DFT results

Q: What does DFT-r2SCAN give for Ru5Sc2B2As (space group P4/mbm, no. 127)?
A: The field gradient's asymmetry (As) is 0.00, the quadrupole coupling size (As) is 77.4 MHz and the highest NQR line (As) is 38.7 MHz.

Task: estimate the DFT-r2SCAN result for HfNb2Au (space group P4mm).
Answer: field gradient's asymmetry (Hf) 0.00 and highest NQR line (Hf) 95.4 MHz

Task: estimate the DFT-r2SCAN result for MgPt3In5 (space group C2/c).
Answer: field gradient's asymmetry (Mg) 0.98, quadrupole coupling size (Mg) 0.662 MHz and highest NQR line (Mg) 0.176 MHz

Task: estimate the DFT-r2SCAN result for ZnPtHf2 (space group P4/mmm, no. 123).
Answer: field gradient's asymmetry (Hf) 0.00, field gradient Vzz (Zn) 2.34 ×10²¹ V/m² and field gradient's asymmetry (Zn) 0.00

Task: estimate the DFT-r2SCAN result for Sc3HfIr12 (space group P4/mmm).
Answer: field gradient's asymmetry (Hf) 0.00

Task: estimate the r²SCAN+U result for Ni4MgCu3O12 (space group Im-3, no. 204).
Answer: field gradient's asymmetry (Ni) 0.00, quadrupole coupling size (Ni) 6.92 MHz, highest NQR line (Ni) 3.46 MHz, field gradient Vzz (O) -14.9 ×10²¹ V/m², field gradient's asymmetry (O) 0.18 and quadrupole coupling size (O) 9.20 MHz

Task: estimate the r²SCAN+U result for Cu3CeLi4F12 (space group Im-3, no. 204).
Answer: field gradient's asymmetry (Cu) 0.38, quadrupole coupling size (Cu) 34.7 MHz, highest NQR line (Cu) 17.8 MHz, field gradient Vzz (F) 5.48 ×10²¹ V/m² and field gradient's asymmetry (F) 0.11

Q: What does DFT-r2SCAN give for Zr2NiS4 (space group Fd-3m, no. 227)?
A: The field gradient's asymmetry (S) is 0.00, the quadrupole coupling size (S) is 4.24 MHz and the highest NQR line (S) is 2.12 MHz.